{"compound": "Ni3Ta3BP2", "space_group": "P-62m, hexagonal", "method": "DFT-PBE", "net magnetic moment [μB/formula unit]": 0.00}
{"compound": "InRu2Fe", "space_group": "R-3m, rhombohedral", "method": "DFT (LDA)", "net magnetic moment [μB/formula unit]": 0.00}
{"compound": "Mn2SbN", "space_group": "P-6m2, hexagonal", "method": "HSEsol", "remark": "not the ground state", "net magnetic moment [μB/formula unit]": 9.28}
{"compound": "CoMoB", "space_group": "P-62m, hexagonal", "method": "DFT (r2SCAN)", "net magnetic moment [μB/formula unit]": 0.00}
{"compound": "C4H5GdN2O7S", "space_group": "P21/c", "method": "r2SCAN+rVV10", "net magnetic moment [μB/formula unit]": 7.0}
{"compound": "TcTlO4Cl2", "space_group": "I-4, tetragonal", "method": "r2SCAN+rVV10", "net magnetic moment [μB/formula unit]": 0.00}
{"compound": "Mo3KSe3", "space_group": "P63/m, hexagonal", "method": "r2SCAN+rVV10", "net magnetic moment [μB/formula unit]": 0.00}
{"compound": "Sb2TeCl", "space_group": "R-3m", "method": "r2SCAN+rVV10", "net magnetic moment [μB/formula unit]": 0.00}
{"compound": "VRh3Pt12", "space_group": "P4/mmm", "method": "DFT (r2SCAN)", "net magnetic moment [μB/formula unit]": 3.57}
{"compound": "Pd6CoMn", "space_group": "P4/mmm, tetragonal", "method": "DFT-PBEsol", "net magnetic moment [μB/formula unit]": 7.49}
{"compound": "GaCuNi3Mn", "space_group": "C2, monoclinic", "method": "DFT (r2SCAN)", "net magnetic moment [μB/formula unit]": 0.00}
{"compound": "Th13O14Te12", "space_group": "P4/nmm", "method": "r2SCAN+rVV10", "net magnetic moment [μB/formula unit]": 0.00}
{"compound": "Au2GdSi2", "space_group": "I4/mmm, tetragonal", "method": "DFT (r2SCAN)", "remark": "other calculations of this phase find no net moment", "net magnetic moment [μB/formula unit]": 7.02}
{"compound": "rubidium gadolinium bis(molybdate) (RbGdMo2O8)", "space_group": "C2/c, monoclinic", "method": "PBE+U", "remark": "another spin order may be lower", "net magnetic moment [μB/formula unit]": 7.00}
{"compound": "Fe2Sc2Ge3", "space_group": "Cmcm, orthorhombic", "method": "hybrid DFT (HSE06)", "remark": "another spin order may be lower", "net magnetic moment [μB/formula unit]": 5.56}
{"compound": "Nb35Ca5C39", "space_group": "P4/m, tetragonal", "method": "DFT (LDA)", "net magnetic moment [μB/formula unit]": 0.00}
{"compound": "Sn3Pt12Fe", "space_group": "P4/mmm, tetragonal", "method": "DFT (r2SCAN)", "net magnetic moment [μB/formula unit]": 0.00}
{"compound": "Cu3BiO4", "space_group": "Pm-3n, cubic", "method": "r2SCAN+U", "net magnetic moment [μB/formula unit]": 2.0}
{"compound": "NaLiHfZr3N6", "space_group": "P3112", "method": "DFT-PBEsol", "net magnetic moment [μB/formula unit]": 0.00}
{"compound": "Be2Au2Cu4Te3", "space_group": "P-4m2, tetragonal", "method": "DFT (r2SCAN)", "net magnetic moment [μB/formula unit]": 0.00}
{"compound": "Ga3PdY4", "space_group": "Pmm2, orthorhombic", "method": "DFT (r2SCAN)", "net magnetic moment [μB/formula unit]": 0.3}
{"compound": "mercuric tungstate (HgWO4)", "space_group": "C2/c, monoclinic", "method": "r2SCAN+rVV10", "net magnetic moment [μB/formula unit]": 0.00}
{"compound": "NiCu5Co4", "space_group": "P2/m, monoclinic", "method": "DFT (LDA)", "remark": "another spin order may be lower", "net magnetic moment [μB/formula unit]": 6.92}
{"compound": "FePt3Ga", "space_group": "C2/c", "method": "DFT-PBEsol", "net magnetic moment [μB/formula unit]": 3.54}
{"compound": "NiGeO3", "space_group": "R-3, rhombohedral", "method": "DFT-PBEsol", "remark": "other calculations of this phase find no net moment", "net magnetic moment [μB/formula unit]": 2.0}
{"compound": "Fe5Ca3O11", "space_group": "Pm, monoclinic", "method": "r2SCAN+U", "remark": "the magnetic order is undecided", "net magnetic moment [μB/formula unit]": 4.00}
{"compound": "Se2S7", "space_group": "C2, monoclinic", "method": "r2SCAN+rVV10", "net magnetic moment [μB/formula unit]": 0.00}
{"compound": "Sn2VSe5S", "space_group": "Cm", "method": "rev-vdW-DF2", "net magnetic moment [μB/formula unit]": 0.44}
{"compound": "LaHCl", "space_group": "P4/nmm, tetragonal", "method": "DFT (r2SCAN)", "net magnetic moment [μB/formula unit]": 0.00}
{"compound": "CsTl4F5", "space_group": "I4/m", "method": "DFT-PBE", "net magnetic moment [μB/formula unit]": 0.00}
{"compound": "Hg2P2Se6", "space_group": "C2/c", "method": "HSE06+D3", "net magnetic moment [μB/formula unit]": 0.00}
{"compound": "Ni3Pt2Pd3Fe8", "space_group": "Amm2, orthorhombic", "method": "DFT-PBEsol", "remark": "another spin order may be lower", "net magnetic moment [μB/formula unit]": 25.74}